Calculated properties

Calculations on TiNbO<sub>4</sub> in I-4m2, #119 with GGA-PBEsol yield a volume of the conventional unit cell (Z = 2) of 145.6 Å³ and a volume per atom of 12.13 Å³.
With LDA, we obtain for CsPbBr3 in I4/mcm a volume of the conventional unit cell of 738.6 Å³ and a number of formula units Z of 4.
With GGA-PBEsol, we obtain for NaMgSb in Cmc2<sub>1</sub>, #36 a unit cell volume of 380.4 Å³, a number of atoms in the cell of 12 and a volume per atom of 31.70 Å³.
Calculations on Li<sub>4</sub>BaN<sub>2</sub> in I4<sub>1</sub>/amd, #141 with MACE-MPA-0 (machine-learned potential) yield a unit cell volume (Z = 4) of 425.0 Å³.
Calculations on Ti3Al in Fmmm with HSE yield a cell volume V (16 atoms) of 265.1 Å³.
With r²SCAN, we obtain for MgPd<sub>3</sub> in P6<sub>3</sub>/mmc, #194 a volume of the conventional unit cell of 122.1 Å³ and a number of formula units Z of 2.
Calculations on HfSn3O8 in I-42m with GGA-PBE yield a unit cell volume of 283.1 Å³ and a number of formula units Z of 2.
Calculations on SnGe2 in C2/m with GGA-PBEsol yield a unit cell volume of 318.8 Å³, a number of formula units Z of 4 and a volume per atom of 26.56 Å³.
Calculations on HfScTa4 in F-43m with HSE yield a conventional cell volume (Z = 4) of 487.8 Å³.
Calculations on Er<sub>2</sub>Co<sub>2</sub>Al in Immm, #71 with r²SCAN yield a volume of the conventional unit cell of 180.4 Å³ and a number of formula units Z of 2.
With r²SCAN, we obtain for CoHBO<sub>3</sub> in Cc, #9 a volume of the conventional unit cell (Z = 4) of 203.5 Å³.
Calculations on C<sub>15</sub>H<sub>10</sub>O<sub>2</sub> in P-1, #2 with PET-OMAD-S+D3(BJ) (machine-learned potential) yield a unit-cell volume (Z = 2) of 483.5 Å³.
With HSE03, we obtain for W3GaC2 in P63/mmc a cell volume V of 147.8 Å³ and a number of atoms in the cell of 12.
With GGA-PBE, we obtain for KScS<sub>2</sub> in R-3m, #166 a volume of the conventional unit cell (hexagonal axes, 12 atoms) of 279.5 Å³.
Calculations on V<sub>4</sub>Ru<sub>8</sub>GaSi<sub>3</sub> in Pmmm, #47 with GGA-PBEsol yield a unit-cell volume (Z = 1) of 205.3 Å³ and a volume per atom of 12.83 Å³.
Calculations on Rh3PrB2 in No. 191 with GGA-PBEsol yield a volume of the unit cell of 77.94 Å³ and a number of formula units Z of 1.